According to HSE, N on O's site in CuNb3O8 (space group P21/c) (site 4e at 0.35 0.6 0.54) has a (0/-) CTL above the VBM of 0.05 eV and a (0/-) CTL below the CBM of 1.73 eV. According to r2SCAN with HSE06 band edges, substitutional N on the Se site in Zn8Se7S (space group F-43m, #216) (crystallographic site 4a located at 0, 0, 0) has a (0/-) CTL above the VBM of 0.12 eV and a (0/-) CTL below the CBM of 2.35 eV. At the r2SCAN with HSE06 band edges level, As on Cd's site in NaCdAs (space group Pnma) shows a (+/0) CTL above the VBM of 0.23 eV and a (+/0) CTL below the CBM of 0.00 eV. At the r2SCAN with HSE06 band edges level, O on N's site in Ca4TiN4 (space group P-1) (site 2i at 0.12 0.17 0.57) shows a (+/0) CTL above the VBM of 2.24 eV and a (+/0) CTL below the CBM of 0.24 eV. According to r2SCAN+rVV10 with HSE06 band edges, substitutional F on the Te site in HgCd2Te3 (space group Cmc2_1, #36) (crystallographic site 4a located at 0, 0.17, 0.37) has a (+/-) CTL above the VBM of 0.77 eV and a (+/-) CTL below the CBM of 0.29 eV. At the r2SCAN with HSE06 band edges level, antisite Ag on the Ca sublattice in CaAg2O4 (space group I4_1/a, #88) shows a (0/-) CTL above the VBM of 1.99 eV and a (0/-) CTL below the CBM of 0.49 eV. According to HSE, substitutional N on the O site in Ba2SrWO6 (space group C2/m, #12) (crystallographic position 8j, x/a = 0.04, y/b = 0.27, z/c = 0.32) has a (3+/2+) CTL above the VBM of 0.90 eV, a (3+/2+) CTL below the CBM of 3.40 eV, a (2+/+) CTL above the VBM of 1.85 eV, a (2+/+) CTL below the CBM of 2.45 eV, a (+/-) CTL above the VBM of 2.08 eV and a (+/-) CTL below the CBM of 2.22 eV. According to DD-RSH-CAM, substitutional Si on the Al site in Ag2Al2SeS3 (space group C2, #5) has a (+/-) CTL above the VBM of 3.17 eV and a (+/-) CTL below the CBM of 0.39 eV. At the HSE level, a vacancy on the P sublattice in Hg2Ge2AsP3 (space group C2, #5) (4c site (0.25, 0.24, 0.28)) (remark: further charges may be stable) shows a (+/-) CTL above the VBM of 0.37 eV and a (+/-) CTL below the CBM of 0.12 eV. According to DD-RSH-CAM, antisite Si on the Se sublattice in silicon(IV) selenide (SiSe2) (space group P2_1/c, #14) (4e Wyckoff site, (x, y, z) = (0.49, 0.19, 0.73)) has a (2+/+) CTL above the VBM of 0.59 eV, a (2+/+) CTL below the CBM of 3.27 eV, a (+/0) CTL above the VBM of 1.33 eV, a (+/0) CTL below the CBM of 2.53 eV, a (0/-) CTL above the VBM of 2.66 eV and a (0/-) CTL below the CBM of 1.20 eV. According to r2SCAN with HSE06 band edges, antisite Hg on the Ge sublattice in Ag4HgGe2S7 (space group Cc, #9) (crystallographic site 4a located at 0.35, 0.33, 0.78) (remark: further charges may be stable) has a (0/2-) CTL above the VBM of 0.59 eV and a (0/2-) CTL below the CBM of 1.04 eV. According to HSE, Mg vacancy in MgCdTe2 (space group I-42d) (remark: further charges may be stable) has a (2+/0) CTL above the VBM of 0.50 eV, a (2+/0) CTL below the CBM of 1.95 eV, a (0/2-) CTL above the VBM of 0.94 eV and a (0/2-) CTL below the CBM of 1.51 eV. According to r2SCAN+rVV10 with HSE06 band edges, a vacancy on the S sublattice in Sb2SeS2 (space group R-3m, #166) (remark: further charges may be stable) has a (2+/0) CTL above the VBM of 0.78 eV and a (2+/0) CTL below the CBM of 0.10 eV. According to r2SCAN+rVV10 with HSE06 band edges, Sr on Ra's site in Ra2SrSe3 (space group P-3m1) has a (+/0) CTL above the VBM of 0.06 eV and a (+/0) CTL below the CBM of 2.90 eV. At the HSE level, a vacancy on the Al sublattice in InAl2P3 (space group Cc, #9) (crystallographic site 4a located at 0.0, 0.25, 0.5) shows a (2-/3-) CTL above the VBM of 1.53 eV and a (2-/3-) CTL below the CBM of 0.79 eV. According to DD-RSH-CAM, a vacancy on the Ag sublattice in wurtz-stannite Ag2CdSiS4 has a (+/-) CTL above the VBM of 0.44 eV and a (+/-) CTL below the CBM of 2.30 eV.